Formula & Symmetry & Theory & DOS at E$_{F}$ [per eV per atom] \\
\hline
As1 Pd2 Si1 Sr1 & I4mm & r2SCAN meta-GGA & 0.42 \\